crystal & symmetry & method & remark & ⟨vF⟩ [10⁵ m/s] \\
\hline
InZn & C2/m, #12 & GGA-PBE & doubtful & 13.12 \\